Simulation summary

r2SCAN+rVV10 predicts that Cs3VS4 (#62) has a distance to the next valence band of 0.00 eV.